Computed values

GGA-PBE gives Ce3B14 (Cmmm, #65) a unit cell volume of 358.7 Å³ and a number of formula units Z of 2.
GGA-PBE gives FeReB (Pnma, #62) a volume of the unit cell of 120.2 Å³ and a number of formula units Z of 4.
PET-MAD-S 1.6 (machine-learned potential) gives Pd4Zr3P4 (I-42m, #121) a volume of the conventional unit cell (Z = 2) of 382.0 Å³.
r²SCAN predicts that wurtzite SiGe (P63mc, #186) has a unit-cell volume of 85.12 Å³, a number of atoms in the cell of 4 and a volume per atom of 21.28 Å³.
MACE-MPA-0 (machine-learned potential) predicts that Mg2SSe (P-4m2) has a unit cell volume of 201.8 Å³ and a number of formula units Z of 2.
OFR2 gives Al2AgTi (P4mm, #99) a volume of the conventional unit cell (Z = 1) of 64.19 Å³ and a volume per atom of 16.05 Å³.
PET-OMat-S (machine-learned potential) predicts that Sn2InAuCu (P3m1, #156) has a unit-cell volume of 118.0 Å³ and a number of formula units Z of 1.
GGA-PBEsol predicts that Cd8S2O3SeTe2 (Pmm2, #25) has a cell volume of 374.2 Å³, a number of formula units Z of 1 and a volume per atom of 23.39 Å³.
GGA-PBE gives Na2SbNbO6 (R-3, #148) a cell volume V (hexagonal axes, 30 atoms) of 361.6 Å³ and a volume per atom of 12.05 Å³.
r²SCAN gives LiK2Sb (Cmcm, #63) a conventional cell volume of 567.1 Å³, a number of atoms in the cell of 16 and a volume per atom of 35.45 Å³.
r²SCAN gives Cr2VSc2Ge4 (Pnma, #62) a unit cell volume (Z = 4) of 589.0 Å³.
PET-OMAD-S (machine-learned potential) predicts that Cd4SSeTe2 (Amm2) has a volume of the conventional unit cell of 482.2 Å³ and a number of atoms in the cell of 16.